DFT results

Crystal & Space group & Theory & Result \\
\hline
Nb$_{6}$GaAl & Pm-3, cubic & r2SCAN & cell volume (8 atoms) 138.3 Å³ \\
Cu$_{3}$AsSe$_{2}$S$_{2}$ & C2, monoclinic & r2SCAN & cell volume (Z = 2) 315.4 Å³ \\
BiCuSe$_{2}$ & R-3m, rhombohedral & r2SCAN & cell volume (hexagonal axes) 269.0 Å³; number of formula units Z 3 \\
VTi3Si2Ge2 & Pmmm & PBEsol & cell volume (Z = 1) 116.8 Å³ \\
CoTiN$_{2}$ & C2/m, monoclinic & r2SCAN & cell volume (Z = 2) 71.68 Å³ \\
Ta$_{3}$Al & Pm-3n, cubic & PET-OMAD-S (machine-learned potential) & cell volume 136.5 Å³; number of atoms in the cell 8; volume per atom 17.06 Å³ \\
Pt$_{2}$Zr$_{2}$O & P4/mmm, tetragonal & PBEsol & cell volume 77.91 Å³; number of atoms in the cell 5 \\
V$_{3}$NiRu$_{4}$ & I4/mmm, tetragonal & r2SCAN & cell volume (16 atoms) 209.0 Å³ \\
zinc-blende gallium(III) phosphide & F-43m, cubic & r2SCAN & cell volume 164.4 Å³; number of formula units Z 4 \\
RhPtNi$_{2}$Cu$_{4}$ & Fmm2, orthorhombic & r2SCAN & cell volume 388.8 Å³; number of atoms in the cell 32 \\
La$_{6}$Ni$_{2}$Au & Immm, orthorhombic & r2SCAN & cell volume (Z = 4) 1028 Å³ \\
ScGaO3 & R-3 & vdW-DF-cx & cell volume (hexagonal axes) 320.4 Å³; number of formula units Z 6 \\